Calculated properties

Compound; Space group; Case; Method; Remark; E_vac − E_CBM [eV]; experimental value
BiScSb2Se6; Cm; two-dimensional crystal, 2-layer slab; HISS; doubtful; 4.36; -
(001)-oriented ScBiS3 surface; P21/m; S termination above Bi, from the bulk band edges; r2SCAN+rVV10; -; 4.64; -
(100)-oriented SnSi2Ge3 surface; C2/m; 17.2 Å layer with hydrogen surface passivation; DFT-LDA; -; 3.88; -
(111)-oriented HfCa2O4 surface; Pbam; 2 O termination above CaO, from the bulk band edges; r²SCAN; -; 0.88; -
(100)-oriented C12H8FeN10 surface; C2/m; H termination above H, C, C, CH, N and C, from the bulk band edges; HSE; -; 1.25; -
(0001)-oriented ordered W0.75Mo0.25SeS surface; P-6m2; Se termination above Mo, from the bulk band edges; r2SCAN+rVV10; -; 4.32; -
BiSeBr; -; S substituting for Se in a sheet, 1 in 12; vdW-DF3-opt1; doubtful; 4.89; -
(1-10)-oriented C7H5LaO7S surface; P-1; 2 H (out of 3 H) termination above H (out of 3 H) and CHO2, from the bulk band edges; r2SCAN+rVV10; -; 2.65; -
(001)-oriented NbBi3O7 surface; P-1; half a plane of Bi termination above O, from the bulk band edges; HSE; -; 3.69; -
(010)-oriented olivine MgLiAsO4 surface; -; half a plane of Li termination above O, from the bulk band edges; r²SCAN; -; 2.82; -
(110)-oriented ordered AgAlTe1.5S0.5 surface; C2; Te termination above Al, Te and Al, from the bulk band edges; r2SCAN+rVV10; -; 3.98; -
bunsenite (NiO); -; (210) slab, NiO termination above NiO, from the bulk band edges; HSE; -; 1.51; NiO (Fm-3m): surface electron affinity = 1.8 eV (given as conduction band level)
(010)-oriented SnSr5Se6 surface; C2/m; thickness t = 6.5 Å; HSE; -; 2.13; -
(111)-oriented spinel Sc2CdSe4 surface; -; half a plane of Sc termination above Cd, from the bulk band edges; r2SCAN+rVV10; -; 4.21; -
MgH2Se2O8; P21/c; (001) surface, ending in O over H, O (out of SeO), Se (out of SeO), O and O, from the bulk band edges; HSE; -; 3.80; -
(001)-oriented CuBaP2O7 surface; P-1; BaO termination above PO2, from the bulk band edges; HSE; -; 2.66; -
(110)-oriented TaKO3 surface; C2/c; thickness t = 7.8 Å; HSE; -; 1.15; -
(010)-oriented GaNaBr4 surface; Pnma; half a plane of Br termination above NaGaBr2, from the bulk band edges; r2SCAN+rVV10; -; 3.60; -
(100)-oriented Sm2C3N6 surface; C2/m; N termination above C, from the bulk band edges; r²SCAN; 4f levels left out; 2.96; -
(11-20)-oriented AgLaO2 surface; P63/mmc; AgLaO2 termination above AgLaO2, from the bulk band edges; r²SCAN; -; 1.40; -
(100)-oriented FeNbSb half-Heusler surface; -; half a plane of Fe termination above NbSb, from the bulk band edges; HSE; -; 2.79; -
Gd2ZrO5; Cmcm; (110) surface, ending in 2 O over O, from the bulk band edges; r²SCAN; -; 1.55; -
(20-1)-oriented Ge3As2P surface; C2/m; P termination above 2 As, from the bulk band edges; r2SCAN+rVV10; -; 4.15; -
BaNb2O6; C2221; (010) surface, ending in 4 O over 2 O, from the bulk band edges; HSE; -; 2.54; -
(101)-oriented Mg2BaSb2 surface; I4/mmm; half a plane of Ba termination above Mg, from the bulk band edges; r2SCAN+rVV10; -; 2.15; -
chalcopyrite BeSnAs2; I-42d; (001) surface, ending in half a plane of As over BeSn, from the bulk band edges; HSE; -; 4.05; -
(100)-oriented Al2GeO5 surface; Cmcm; Al2GeO5 termination above Al2GeO5, from the bulk band edges; r²SCAN; -; 2.37; -
(11-20)-oriented MnNaRb2H6 surface; P-3m1; thickness t = 11.9 Å; HSE; -; 1.48; -
(010)-oriented Al2Se3 surface; Cc; Al termination above AlSe3, from the bulk band edges; r²SCAN; -; 3.41; -
Sc2Zr2O7; C2/m; (111) surface, ending in O over O and Sc, from the bulk band edges; r²SCAN; -; 1.86; -
(110)-oriented chalcopyrite CdSiSb2 surface; -; thickness t = 9.0 Å; r²SCAN; -; 4.45; -
Cu2ZnSiSe3S; Cm; (001) surface, ending in half a plane of Cu over 2 Se, from the bulk band edges; HSE; -; 3.27; -